DFT results

[PET-MAD-S 1.6 (machine-learned potential)] Ge1 Pb1 Se4 Sn2, two-dimensional (2D) nanosheet: alloy formation energy referenced to the corresponding SnGeSe2 and SnPbSe2 sheets = 0.246 meV per atom